Simulation summary

Ba4YCuW2O12 (space group P4/mmm), free holes by HSE06+SOC => highest power factor over relaxation time (300 K) 21 ×10¹⁰ W/(m K² s), highest power factor over relaxation time (600 K) 36 ×10¹⁰ W/(m K² s), highest power factor over relaxation time (900 K) 41 ×10¹⁰ W/(m K² s)